First-principles data

We ran r2SCAN+rVV10 with HSE06 band edges on interstitial H in Sr2MgAs2 in Cmc21 (in the growth that favours it most) and found that its formation energy with Fermi level in mid gap is 1.25 eV.
We ran r2SCAN+rVV10 with HSE06 band edges on V on As's site in stibioclaudetite (SbAsO3) in P21/c (in the growth that favours it most) and found that its formation energy with Fermi level in mid gap is 2.41 eV.
We ran r2SCAN with HSE06 band edges on substitutional strontium on the silver site in AgBiSCl2 in Cmcm, #63 (at the allowed chemical potentials that minimize its formation energy) and found that its formation energy with Fermi level in mid gap is 0.96 eV.
When C vacancy in C18H12Lu2O14 in P-1 (site 2i at 0.13 0.45 0.08, in equilibrium with the phases into which the crystal would decompose) is calculated with r2SCAN+rVV10 with HSE06 band edges (remark: further charges may be stable), the formation energy with Fermi level in mid gap is 1.05 eV.
We ran r2SCAN+rVV10 with HSE06 band edges on substitutional zirconium on the yttrium site in BaYAgTe3 in Cmcm, #63 (at the allowed chemical potentials that minimize its formation energy) (remark: further charges may be stable) and found that its formation energy with Fermi level in mid gap is 0.51 eV.
We ran r2SCAN with HSE06 band edges on an interstitial hydrogen atom in K3(CO3)F in R-3c, #167 (at the allowed chemical potentials that minimize its formation energy) and found that its formation energy with Fermi level in mid gap is 2.09 eV.
When a vacant fluorine site in C20H4F10O6 in P21/c, #14 (4e position (0.1, 0.03, 0.67), grown under conditions most conducive to this defect) is calculated with r2SCAN+rVV10 with HSE06 band edges, the formation energy with Fermi level in mid gap is 0.46 eV.
We ran r2SCAN+rVV10 with HSE06 band edges on a vacant silver site in K2AgAs3Se6 in P21/c, #14 (at the allowed chemical potentials that minimize its formation energy) (remark: further charges may be stable) and found that its formation energy with Fermi level in mid gap is 0.08 eV.
We ran r2SCAN+rVV10 with HSE06 band edges on substitutional aluminum on the zinc site in HgZn3Se4 in Pmn21, #31 (2a site at x = 0, y = 0.83, z = 0.49, growth conditions giving the lowest defect formation energy) and found that its formation energy with Fermi level in mid gap is -0.02 eV.
When substitutional aluminum on the silicon site in Ag2CdSiSe4 in I-42m, #121 (at the allowed chemical potentials that minimize its formation energy) is calculated with r2SCAN+rVV10 with HSE06 band edges (remark: further charges may be stable), the formation energy with Fermi level in mid gap is 0.19 eV.
We ran r2SCAN+rVV10 with HSE06 band edges on S on As's site in Ba3Si2As4 in C2/c (site 8f at 0.24 0.43 0.25, in the growth that favours it most) and found that its formation energy with Fermi level in mid gap is 0.55 eV.
We ran r2SCAN with HSE06 band edges on a native magnesium interstitial in MgZn7O8 in P3m1, #156 (at the allowed chemical potentials that minimize its formation energy) (remark: further charges may be stable) and found that its formation energy with Fermi level in mid gap is 0.87 eV.
When O on S's site in Zn2OS in I-42d (in the growth that favours it most) is calculated with r2SCAN with HSE06 band edges, the formation energy with Fermi level in mid gap is 0.20 eV.
When interstitial H in Sr2CrN3 in P-1 (in the growth that favours it most) is calculated with r2SCAN with HSE06 band edges, the formation energy with Fermi level in mid gap is 1.10 eV.
We ran r2SCAN+rVV10 with HSE06 band edges on Br vacancy in RbSn2Br5 in I4/mcm (site 16l at 0.16 0.66 0.36, in the growth that favours it most) and found that its formation energy with Fermi level in mid gap is 0.28 eV.
We ran r2SCAN with HSE06 band edges on substitutional niobium on the carbon site in 4H-SiC (2a site at x = 0, y = 0, z = 0.19, growth conditions giving the lowest defect formation energy) and found that its formation energy with Fermi level in mid gap is 9.12 eV.